Computed values

Within HSE, ZnPtO₂ (No. 115) (temperature: 300) is found to have a lattice thermal conductivity along the most conductive direction at 300 K from the Boltzmann transport equation with HSE06 of 50.56 W m-1 K-1, an average lattice thermal conductivity without isotope scattering at 300 K from the Boltzmann transport equation using HSE06 of 43.30 W m-1 K-1, a τ_4ph⁻¹/τ_tot⁻¹ for heat-carrying phonons at T = 300 K (HSE06, Boltzmann equation) of 7.5 %, a cutoff MFP giving half of the total lattice thermal conductivity at 300 K by the BTE with the HSE06 hybrid functional of 108.6 nm, a HSE06 lattice thermal conductivity in the a direction at 300 K from the phonon BTE of 50.56 W m-1 K-1 and a BTE-calculated LTC along the b axis at 300 K using HSE06 of 50.56 W m-1 K-1. Within HSE, Ga₄GeO₇ (No. 31) is found to have a lattice thermal conductivity along the most conductive direction at 300 K from the Boltzmann transport equation with HSE06 of 3.95 W m-1 K-1. Within HSE, MgMnTe₂ (No. 122) (temperature: 300) (remark: without scattering by spins) is found to have a lattice thermal conductivity along the most conductive direction at 300 K from the Boltzmann transport equation with HSE06 of 12.18 W m-1 K-1, an average lattice thermal conductivity without isotope scattering at 300 K from the Boltzmann transport equation using HSE06 of 12.41 W m-1 K-1, a HSE06 lattice thermal conductivity in the a direction at 300 K from the phonon BTE of 12.18 W m-1 K-1, a BTE-calculated LTC along the b axis at 300 K using HSE06 of 12.18 W m-1 K-1 and a c-axis lattice thermal conductivity at 300 K from the Boltzmann transport equation with HSE06 of 11.81 W m-1 K-1. Within HSE, trirutile ZnSb₂O₆ is found to have a lattice thermal conductivity along the most conductive direction at 300 K from the Boltzmann transport equation with HSE06 of 19.98 W m-1 K-1.